First-principles data

PdAu2Sn4 (R-3m, no. 166) by PBEsol → cell volume V (hexagonal axes) 474.4 Å³, number of formula units Z 3
GeSi5 (Cmc21, no. 36) by PET-OMAD-S (machine-learned potential) → cell volume (Z = 4) 526.3 Å³, volume per atom 21.93 Å³
YAuF6 (P4/mnc, no. 128) by r²SCAN → volume of the conventional unit cell 464.3 Å³, number of atoms in the cell 32
ordered Sc0.5Ga0.375Al0.125N (P-4, no. 81) by PBE → conventional cell volume 208.5 Å³, number of atoms in the cell 16